Simulation summary

chalcopyrite CuGaSe2 (I-42d) by SevenNet-l3i5 (machine-learned potential) -> cell volume (16 atoms) 361.5 Å³, volume per atom 22.59 Å³
tetragonal Y3LuCu4C4 (yttrium lutetium copper carbide) (I-42m) by hybrid DFT (HSE06) -> volume of the unit cell (24 atoms) 377.5 Å³
PtNi3SiGe3 (Pm) by DFT (PBEsol) -> unit cell volume (Z = 1) 108.7 Å³
PbCl2F (I4/mmm) by MS-PBEl -> cell volume 535.4 Å³, number of formula units Z 4